- KMnTiCl6 (C2/c, #15): r2SCAN+U+rVV10 magnetic moment 0.7 μB/atom
- CsIn2NpI6 (R3, #146): r2SCAN+rVV10 magnetic moment 0.4 μB/atom
- Tl2CuSnS4 (I-4, #82): r2SCAN+rVV10 magnetic moment 0.0 μB/atom
- RbCu6As2 (I4/mmm, #139): r2SCAN magnetic moment 0.0 μB/atom
- Ti5NbMn6 (Immm, #71): r2SCAN magnetic moment 0.3 μB/atom
- K2USe3 (C2/m, #12): r2SCAN+rVV10 magnetic moment 0.3 μB/atom
- BaCu4F12 (Im-3m): r2SCAN magnetic moment 0.0 μB/atom
- Ti3W (P21/m): r2SCAN magnetic moment 0.0 μB/atom
- VPtSe2Te2 (P-3m1, #164): HLE17 magnetic moment 0.3 μB/atom
- ScReN3 (Cmcm, #63): r2SCAN magnetic moment 0.0 μB/atom
- Fr2Fe3F8 (C2/m): r2SCAN+U magnetic moment 0.9 μB/atom
- MnNiRh3 (Pnma, #62): r2SCAN magnetic moment 0.0 μB/atom
- Y2CoGe (Amm2, #38): r2SCAN magnetic moment 0.2 μB/atom
- Ac2MnPuS6 (R-3): r2SCAN magnetic moment 0.9 μB/atom
- Li4FeZrO6 (C2, #5): r2SCAN+U magnetic moment 0.0 μB/atom
- K8Co3O8 (C2/m): r2SCAN+U magnetic moment 0.6 μB/atom
- CeCu2Al3 (P6/mmm, #191): r2SCAN magnetic moment 0.2 μB/atom
- Co4Pt5Ni (P4/mmm, #123), at 1.5 GPa: r2SCAN magnetic moment 1.1 μB/atom
- Mn6CN2 (P-31m, #162), at 5 GPa: r2SCAN magnetic moment 1.6 μB/atom
- Na2MnSnS4 (I-4), +1% biaxial strain in the (001) plane: r2SCAN+rVV10 (remark: doubtful: it relaxed to a cell whose proportions differ from the given one's by over 8%) magnetic moment 0.0 μB/atom
- Zr2Co2FeNi (C2/m, #12): HSE06 magnetic moment 0.8 μB/atom
- La4Mg3Ag (P4/mmm): r2SCAN magnetic moment 0.0 μB/atom
- Y2CrO6 (P42/nnm, #134): r2SCAN magnetic moment 0.0 μB/atom
- La2RuCu3Ge4 (P-4m2): r2SCAN magnetic moment 0.0 μB/atom